| Compound | Case | Method | κL along a [W m⁻¹ K⁻¹] | Lattice contribution to the b-axis thermal conductivity [W m⁻¹ K⁻¹] | κ_lat (c axis) [W m⁻¹ K⁻¹] |
|---|---|---|---|---|---|
| orthorhombic LuCrO3 | T = 300 K | r2SCAN+U | 8.9 | 7.3 | 8.0 |